Task: estimate the r2SCAN+rVV10 shifted to the HSE06 gap result for double perovskite DyNaCs₂Cl₆.
Answer: direct-transition absorption onset at α = 10 × 10⁴ cm⁻¹ 6.92 eV, α_dir(589 nm) 0.00 per μm and theoretical maximum power conversion efficiency of a 0.5 μm thick solar cell from direct absorption 0.0 %

Task: estimate the r2SCAN+U shifted to the HSE06 gap result for K6CoF8 in R-3m.
Answer: direct-transition absorption onset at α = 10 × 10⁴ cm⁻¹ 7.36 eV, α_dir(589 nm) 0.00 per μm and theoretical maximum power conversion efficiency of a 0.5 μm thick solar cell from direct absorption 0.0 %

Task: estimate the r2SCAN shifted to the HSE06 gap result for FeGdNaH₆ in F-43m, no. 216.
Answer: direct-transition absorption onset at α = 10 × 10⁴ cm⁻¹ 4.48 eV, α_dir(589 nm) 0.00 per μm and theoretical maximum power conversion efficiency of a 0.5 μm thick solar cell from direct absorption 0.1 %

Q: What does r2SCAN shifted to the HSE06 gap give for La₂BaO₄ in Fd-3m, no. 227?
A: The direct-transition absorption onset at α = 10 × 10⁴ cm⁻¹ is 5.50 eV, the α_dir(589 nm) is 0.00 per μm and the theoretical maximum power conversion efficiency of a 0.5 μm thick solar cell from direct absorption is 0.0 %.

Q: What does r2SCAN+U+rVV10 shifted to the HSE06 gap give for FeNa₆Br₂Cl₆ in Fm-3m, no. 225?
A: The direct-transition absorption onset at α = 10 × 10⁴ cm⁻¹ is 5.95 eV, the α_dir(589 nm) is 0.00 per μm and the theoretical maximum power conversion efficiency of a 0.5 μm thick solar cell from direct absorption is 0.0 %.

Task: estimate the r2SCAN shifted to the HSE06 gap result for TbBa₂SbO₆ in Fm-3m, no. 225.
Answer: direct-transition absorption onset at α = 10 × 10⁴ cm⁻¹ 6.74 eV, α_dir(589 nm) 0.00 per μm and theoretical maximum power conversion efficiency of a 0.5 μm thick solar cell from direct absorption 0.0 %

Task: estimate the r2SCAN+rVV10 shifted to the HSE06 gap result for NdNaFr₂Br₆ in Fm-3m, no. 225.
Answer: direct-transition absorption onset at α = 10 × 10⁴ cm⁻¹ 5.59 eV, α_dir(589 nm) 0.00 per μm and theoretical maximum power conversion efficiency of a 0.5 μm thick solar cell from direct absorption 0.0 %

Task: estimate the r2SCAN+U shifted to the HSE06 gap result for cubic perovskite NiKF₃.
Answer: direct-transition absorption onset at α = 10 × 10⁴ cm⁻¹ 6.81 eV, α_dir(589 nm) 0.00 per μm and theoretical maximum power conversion efficiency of a 0.5 μm thick solar cell from direct absorption 0.0 %

Q: What does r2SCAN shifted to the HSE06 gap give for InSrBaSbO₆ in F-43m, no. 216?
A: The direct-transition absorption onset at α = 10 × 10⁴ cm⁻¹ is 5.39 eV, the α_dir(589 nm) is 0.00 per μm and the theoretical maximum power conversion efficiency of a 0.5 μm thick solar cell from direct absorption is 0.9 %.

Task: estimate the r2SCAN+U shifted to the HSE06 gap result for CaCrSiO5 in C2/c.
Answer: direct-transition absorption onset at α = 10 × 10⁴ cm⁻¹ 1.99 eV and theoretical maximum power conversion efficiency of a 0.5 μm thick solar cell from direct absorption 16.7 %